Calculated properties

When TaNbW$_{10}$ in P$\bar{1}$ is calculated with DFT-HSE06, the volume of the unit cell is 193.2 Å³ and the number of formula units Z is 1.
When Ti3VAl2N2 in P3m1 is calculated with DFT-PBEsol, the volume of the conventional unit cell is 99.90 Å³ and the number of atoms in the cell is 8.
We ran DFT-r2SCAN on KGdS$_{2}$ in R$\bar{3}$m and found that its volume of the conventional unit cell (hexagonal axes, 12 atoms) is 318.0 Å³.
We ran DFT-r2SCAN on Ga2Al3N3P2 in R3m and found that its cell volume (hexagonal axes) is 426.3 Å³ and its number of atoms in the cell is 30.
We ran DFT-PBEsol on KScIn$_{2}$Br$_{6}$ in R3 and found that its unit cell volume (hexagonal axes, Z = 3) is 1036 Å³.
When Nb$_{2}$SnSb$_{3}$ in Cm is calculated with DFT-r2SCAN, the unit cell volume (Z = 2) is 275.8 Å³ and the volume per atom is 22.98 Å³.
When MgHg$_{2}$Cd$_{2}$Te$_{5}$ in I$\bar{4}$m2 is calculated with DFT-r2SCAN, the unit cell volume is 700.8 Å³ and the number of formula units Z is 2.
When CH$_{3}$Cl in Cmc2$_{1}$ is calculated with optB88-vdW, the unit cell volume is 227.1 Å³ and the number of atoms in the cell is 20.
When CuGaAl in R-3m is calculated with PET-OMat-S (machine-learned potential), the unit-cell volume (hexagonal axes) is 291.4 Å³ and the number of atoms in the cell is 18.
We ran OFR2 on Sr2Mg2PdPtSi4 in C222 and found that its cell volume V (Z = 2) is 384.6 Å³ and its volume per atom is 19.23 Å³.
We ran DFT-PBEsol on Cu$_{4}$Ag$_{2}$PdIn$_{3}$Sn$_{2}$ in Pm and found that its unit cell volume is 456.8 Å³, its number of formula units Z is 2 and its volume per atom is 19.03 Å³.
We ran DFT-r2SCAN on CsMgBiBr$_{6}$ in P$\bar{3}$1c and found that its volume of the unit cell is 731.5 Å³ and its number of formula units Z is 2.
We ran PET-OMAD-S (machine-learned potential) on Tl in Im-3m and found that its volume of the conventional unit cell (2 atoms) is 56.98 Å³.
We ran DFT (LDA) on LiSrPd$_{4}$ in Cmmm and found that its unit cell volume is 205.6 Å³ and its number of atoms in the cell is 12.
When MgPtTe in F$\bar{4}$3m is calculated with r2SCAN+rVV10, the cell volume is 253.8 Å³ and the number of formula units Z is 4.
When Ta$_{6}$Cr$_{5}$Mn in Immm is calculated with r2SCAN+rVV10, the volume of the unit cell (24 atoms) is 345.9 Å³.